Calculated properties

FeSi-type RuGe | PET-MAD-S 1.6 (machine-learned potential) | cell volume V (8 atoms): 115.5 Å³
monoclinic Au1 Bi3 Ni1 (P21/m, no. 11) | HISS | cell volume V (Z = 2): 245.5 Å³
monoclinic Mn2 Nb1 Se6 (C2/m, no. 12) | r²SCAN+rVV10 | cell volume V (Z = 2): 392.8 Å³
Sr2Cu2O5 (Pbam) | HSE06 hybrid DFT | cell volume V (Z = 2): 222.0 Å³
tetragonal Cr1 O4 Ta1 (I41md, no. 109) | HSE06 hybrid DFT | cell volume V (24 atoms): 259.9 Å³ | volume per atom: 10.83 Å³
CsCl2 (C2/m) | BEEF-vdW | cell volume V: 503.7 Å³ | number of atoms in the cell: 12
Ge4SSeTe2 (R3m) | r2SCAN meta-GGA | cell volume V (hexagonal axes): 680.3 Å³ | number of formula units Z: 3
triclinic Ga1 Sc1 Se3 Te1 Zn1 (P1, no. 1) | DFT (PBEsol) | cell volume V: 189.6 Å³ | number of formula units Z: 1
CdI2-type TiTe2 | DFT-LDA | cell volume V: 73.03 Å³ | number of formula units Z: 1 | volume per atom: 24.34 Å³
tetragonal Al1 Co4 In5 Ni2 (I4/mmm, no. 139) | DFT (PBEsol) | cell volume V: 339.3 Å³ | number of formula units Z: 2
HfNi4Au (F-43m) | r²SCAN+rVV10 | cell volume V (Z = 4): 304.1 Å³ | volume per atom: 12.67 Å³
tetragonal As1 P2 Rb1 Zn4 (P4/mmm, no. 123) | HSE06 hybrid DFT | cell volume V (Z = 1): 174.3 Å³ | volume per atom: 21.79 Å³
orthorhombic Ge1 H4 N2 (Cmc21, no. 36) | r2SCAN meta-GGA | cell volume V: 273.8 Å³ | number of atoms in the cell: 28 | volume per atom: 9.780 Å³
Sb4S3Te3 (Cm) | PBE+D3(BJ) | cell volume V: 550.8 Å³ | number of formula units Z: 2
tetragonal Fe3 Pt3 Sc1 Ta1 (P-4m2, no. 115) | PET-OMat-S (machine-learned potential) | cell volume V (8 atoms): 117.5 Å³
stannite Cu2CdGeTe4 | DFT-LDA | cell volume V: 436.4 Å³ | number of formula units Z: 2 | volume per atom: 27.27 Å³